First-principles data

Compound & Symmetry & System & Theory & Remark & Formation energy ΔE$_{f}$ with the Fermi level at the center of the bandgap [eV] \\
\hline
monoclinic Ca$_{5}$Si$_{2}$O$_{8}$(CO$_{3}$) & #14 & B at the Si position, lattice site 4e (0.44, 0.22, 0.37), growth environment where the defect forms most readily & r2SCAN with HSE06 band edges & - & -0.23 \\
CuAu-ordered InAlAs$_{2}$ & - & As self-interstitial, at the defect's most favorable μ limit & r2SCAN+rVV10 with HSE06 band edges & - & 3.08 \\
rhombohedral KErO$_{2}$ & #166 & N at the O position, at the defect's most favorable μ limit & r2SCAN with HSE06 band edges & - & 1.75 \\
Ag3AuSe2 & I4132 & interstitial Au, in the growth that favours it most & r2SCAN with HSE06 band edges & - & 0.77 \\
cubic K$_{2}$AgSb$_{3}$O$_{9}$ & #201 & K-site vacancy, at the defect's most favorable μ limit & r2SCAN with HSE06 band edges & further charges may be stable & 0.55 \\
orthorhombic K$_{2}$GeAs$_{2}$ & #72 & As self-interstitial, at the defect's most favorable μ limit & r2SCAN+rVV10 with HSE06 band edges & - & 1.05 \\
orthorhombic CaGeO$_{3}$ perovskite & - & Tm at the Ca position, at the defect's most favorable μ limit & r2SCAN with HSE06 band edges & - & -0.71 \\
tetragonal BeAl$_{2}$SiN$_{4}$ & #121 & Al-site vacancy, at the defect's most favorable μ limit & r2SCAN with HSE06 band edges & - & 7.44 \\
orthorhombic Cd$_{2}$ZnSe$_{3}$ & #44 & Zn-on-Cd antisite, at the defect's most favorable μ limit & r2SCAN+rVV10 with HSE06 band edges & - & 0.04 \\
monoclinic Bi$_{2}$O$_{2}$Se & #15 & O self-interstitial, at the defect's most favorable μ limit & r2SCAN+rVV10 with HSE06 band edges & - & 0.74 \\
monoclinic AlNbO$_{4}$ & #12 & O self-interstitial, at the defect's most favorable μ limit & r2SCAN with HSE06 band edges & further charges may be stable & 2.60 \\
orthorhombic ZnMoTeO$_{6}$ & #18 & Te-on-Mo antisite, at the defect's most favorable μ limit & r2SCAN+rVV10 with HSE06 band edges & - & 1.32 \\